- S₃Se₅VW₃ [P3m1, #156]: PBEsol+DMFT largest persistent d-electron local moment in the paramagnet 0.542 Bohr magnetons, highest instantaneous on-site magnetic moment of the d electrons 1.839 Bohr magnetons, quasi-particle mass in units of the bare band mass 1.438
- ZrFe4Si2 [Pnnm], (010) surface, ending in Zr over Fe and, on the other side, ending in Fe over Fe and Si: r2SCAN meta-GGA mean surface energy γ 2.33 J m-2, mean direction-averaged surface stress (tensile positive) 0.9 N/m
- Ba-Ca-La-Ni compound BaCaLa₂Ni [P4/mmm, #123]: r2SCAN meta-GGA reflectance at 450 nm 58 %, reflectance at 550 nm 54 %, reflectance at 633 nm 60 %, reflectance at 650 nm 59 %
- film of vanadium dihydride (110) (Fm3̄m) on germanium dioxide (110) (P4₂/mnm): r2SCAN+rVV10 (remark: this method failed a lab check: work of separation) separation work 1.86 J m-2
- aluminum tetraoxycarbide [Cmc2₁, #36]: r2SCAN meta-GGA 11 component of the elastic stiffness tensor in Voigt notation 300 GPa, 12 component of the elastic stiffness tensor in Voigt notation 99.0 GPa, 13 component of the elastic stiffness tensor in Voigt notation 101 GPa, 22 component of the elastic stiffness tensor in Voigt notation 180 GPa, 23 component of the elastic stiffness tensor in Voigt notation 87.1 GPa, 33 component of the elastic stiffness tensor in Voigt notation 218 GPa
- AuP₂ (gold phosphide) [Cmmm, #65]: r2SCAN meta-GGA ε2 at 0.5 eV excluding the intraband (Drude) term 5.6, ε2 at 0.75 eV excluding the intraband (Drude) term 7.7, ε2 at 1 eV excluding the intraband (Drude) term 10, ε2 at 1.25 eV excluding the intraband (Drude) term 11, ε2 at 1.5 eV excluding the intraband (Drude) term 12, ε2 at 2 eV excluding the intraband (Drude) term 9.6
- U3O8 [P-31m]: MACE-MPA-0 (machine-learned potential) ΔEf -3.11 eV atom⁻¹; vs observed: U3O8 (Amm2): formation enthalpy = -854.4 kcal/mol, or -3.368 eV/atom (298 K, combustion calorimetry)
- Ni₂STe [P4̄m2, #115], using the Cu₂STe cell parameters: GGA-PBEsol DOS within ~0.2 eV of EF 1.157 states/eV per atom, average electron speed at the Fermi level 3.535 10⁵ m/s
- NbP2S8 [P-4n2], (001) surface, ending in S over 2 S, P and S: r2SCAN meta-GGA bulk CBM minus lowest unoccupied surface-state energy 0.16 eV, mean tensile surface stress (τ11 + τ22)/2 -0.2 N/m
- Ta2VO6 [P42/mnm], S substituting for O (site 2 of 2), 1 in 24: HSE06 hybrid DFT (remark: not the ground state) energy of substitution 4.65 eV
- CoNb4C2S4 [P2/m]: r2SCAN meta-GGA 44 component of the elastic stiffness tensor in Voigt notation 80.0 GPa, 55 component of the elastic stiffness tensor in Voigt notation 77.9 GPa, 66 component of the elastic stiffness tensor in Voigt notation 104 GPa, 15 component of the elastic stiffness tensor in Voigt notation 9.7 GPa, 25 component of the elastic stiffness tensor in Voigt notation -15.8 GPa, 35 component of the elastic stiffness tensor in Voigt notation -12.8 GPa
- Zr8ZnC4 [I4/m]: r2SCAN meta-GGA (remark: metallic, and in good metals electrons carry most of the heat) B/G 2.75, vl 5.42 km s⁻¹, S-wave velocity VS 2.68 km s⁻¹, Debye velocity 3.01 km s⁻¹, Debye characteristic temperature 347 K, κph,min 0.90 W/mK
- HfO₈P₂Sr [P3̄, #147]: HSE06 hybrid DFT lowest ω_opt(Γ) (< 0 if imaginary) -50.22 1/cm
- K2Al2O(OH)6 [Aea2]: r2SCAN meta-GGA bulk modulus K 34 GPa
- calcium pyrotantalate (110) (Fd3̄m) on germanium selenide (001) (Pnma): r2SCAN+rVV10 with HSE06 band edges hole barrier from Ca₂Ta₂O₇ into GeSe -1.97 eV, electron barrier from GeSe into Ca₂Ta₂O₇ 0.41 eV
- TaB₃ (tantalum boride) [R3̄m, #166]: PET-OMat-S (machine-learned potential) elastic stiffness constant C44 89.87 GPa, νH 0.287, polycrystalline P-wave velocity 6.709 km s⁻¹, polycrystalline transverse sound velocity 3.666 km s⁻¹, Debye temperature derived from elastic moduli 585.4 K